TiO [P-62m] | DFT-r2SCAN | phonon-limited resistivity along the most conductive direction at room temperature: 23.90 μΩ·cm
KZr11N12 [P-3m1] | DFT-PBEsol | phonon-limited resistivity along the most conductive direction at room temperature: 21.21 μΩ·cm | ρ_max/ρ_min over crystal directions: 111.76 | electron-phonon resistivity at 77 K in the Ziman approximation: 2.66 μΩ·cm | relative temperature coefficient of the electron-phonon resistivity, d(ln ρ)/dT, at room temperature: 0.437 % per K | Drude scattering time τ at room temperature: 6.2 fs | plasma frequency (PBEsol): 4.98 eV